Calculated properties

## Hg6SSe5 (P3m1, trigonal)
Stillinger-Weber (force field) results
bulk modulus: 54 GPa

## tiemannite (mercury selenide)
r2SCAN+rVV10 results
sunlight absorbed by an opaque piece: 69 %
daylight through a 10 nm film: 44 %
mean interband ε2 from 800 to 2500 nm: 4.6

## YAuTe2 (P-421m, tetragonal), temperature: 600, bands: hse06, carriers: holes, doping: 19
phonons at Γ and the response to a field (r2SCAN) results
static permittivity, as AMSET was given it: 19.4
polar phonon's effective energy: 19 meV

## M-yttrium niobate
r2SCAN meta-GGA results
electron self-trapping energy: 0.65 eV
depth of the self-trapped electron's level: 1.61 eV
depth of the level of an electron self-trapped on Nb: 1.61 eV

## TlCoCrCl6 (C2, monoclinic)
r2SCAN+U+rVV10 results
effective density of valence states at 300 K: 2.5e+19 per cm³
distance to the next valence band of its spin: 0.53 eV
distance to the valence top of the other spin: 0.22 eV

## C6H3F5O3Se (P-1), at 0.5 GPa
HSE06+D3(BJ) results
calculated band gap: 4.74 eV

## Na2MgUS4 (P2/m, monoclinic)
r2SCAN meta-GGA results
electron density of states mass: 2.4 m_e
effective density of conduction states at 300 K: 9.3e+19 per cm³
distance to the next conduction band of its spin: 0.17 eV
distance to the conduction bottom of the other spin: 0.86 eV
hole mass: 1.9 m_e
hole density of states mass: 5.3 m_e

## Ta2Co3Ir (R-3m, rhombohedral)
DFT (PBEsol) results
net magnetic moment: 0.24 μB/atom

## NaSi2N3 (P61)
HSE06 hybrid DFT results
calculated least direct gap: 4.84 eV

## BiOF (R-3m)
r2SCAN meta-GGA results
nearest neighbours (Bi–O): 2.22 Å
nearest neighbours (Bi–F): 2.50 Å

## Ca3Ag2Zn4 (C2/m, monoclinic)
r2SCAN meta-GGA results
electrons per atom (filled shells, Ag 4d): 9.9
band centre from the Fermi level (filled shells, Ag 4d): -5.14 eV
electrons per atom (filled shells, Zn 3d): 10
band centre from the Fermi level (filled shells, Zn 3d): -7.46 eV

## V2Fe3Ge2 (R3m), at 300 K
r2SCAN meta-GGA results
lattice thermal conductivity: 18 W/(m K)
isotopically pure lattice thermal conductivity: 19 W/(m K)
lattice thermal conductivity in 100 nm grains: 11 W/(m K)
lattice thermal diffusivity: 6.2 mm²/s
isochoric heat capacity: 2.98 MJ/(m³ K)
heat capacity weighted anharmonic linewidth percent of frequency: 0.37

## SrZnGa2Al (I-4m2)
r2SCAN meta-GGA results
permittivity at 633 nm (ε1): 11
permittivity at 633 nm (ε2): 23

## TeO2 (tellurium dioxide) (Pbcn, orthorhombic)
HSE06 hybrid DFT results
calculated band gap: 4.20 eV
experimental value: TeO2 (amorphous): optical gap = 3.37 eV

## AlCl3 (aluminum chloride) (R-3, rhombohedral), at 1.5 GPa
HSE06+D3 results
lowest optical phonon at the zone centre (negative if imaginary): 121.0 cm⁻¹

## TiCoRuZn (F-43m, cubic)
r2SCAN meta-GGA results
nearest neighbours (Co–Zn): 2.57 Å
nearest neighbours (Ti–Co): 2.57 Å
nearest neighbours (Ti–Ru): 2.57 Å